Formula; Symmetry; Functional; Result
ZnO; -; Tersoff (force field); "volume of the conventional unit cell 47.17 Å³; number of formula units Z 2"
Li2Si3O7; Pbcm; hybrid DFT (HSE06); "cell volume (Z = 4) 577.0 Å³; volume per atom 12.02 Å³"
CdZnZrLa; I4/mmm; hybrid DFT (HSE06); "unit cell volume 384.6 Å³; number of atoms in the cell 16"
Ta4Ti; R-3m; EAM (force field); "unit-cell volume (hexagonal axes) 268.8 Å³; number of formula units Z 3"